## CuMgBr4 in C2/m, no. 12
r2SCAN+rVV10 results
unit-cell volume: 301.7 Å³
number of atoms in the cell: 12

## GeSi3 in P3m1, no. 156
PET-MAD-S 1.6 (machine-learned potential) results
cell volume: 83.11 Å³
number of formula units Z: 1
volume per atom: 20.78 Å³

## PbGe3 in P63mc, no. 186
DFT (PBE) results
volume of the conventional unit cell (Z = 2): 227.6 Å³

## Ta2Cr4Si5 in Ibam, no. 72
DFT (r2SCAN) results
cell volume: 570.7 Å³
number of atoms in the cell: 44

## Ba2CoAuN in P4/mmm, no. 123
SOGGA results
unit cell volume (5 atoms): 110.7 Å³

## LuSc2Ga2N5 in R-3m, no. 166
PET-OMAD-S (machine-learned potential) results
cell volume (hexagonal axes): 322.6 Å³
number of atoms in the cell: 30

## Mn8Si2B3 in Pmmn, no. 59
DFT (r2SCAN) results
cell volume (26 atoms): 281.6 Å³

## Ca2Au3ZnSn4 in P-4m2, no. 115
DFT (r2SCAN) results
cell volume (10 atoms): 236.5 Å³

## ScAu2 in I4/mmm
r2SCAN+rVV10 results
cell volume: 108.3 Å³
number of atoms in the cell: 6

## Ga5P3As2 in C2, no. 5
CHGNet 0.3.0 (machine-learned potential) results
unit cell volume: 437.4 Å³
number of formula units Z: 2
volume per atom: 21.87 Å³

## TeSeF in P-1, no. 2
r2SCAN+rVV10 results
cell volume (6 atoms): 133.3 Å³

## Sc15N17 in I4mm, no. 107
r2SCAN+rVV10 results
unit-cell volume: 730.9 Å³
number of atoms in the cell: 64